1. CaNb2Pt2 (I4/mmm, No. 139): PBEsol volume of the conventional unit cell 202.4 Å³, number of atoms in the cell 10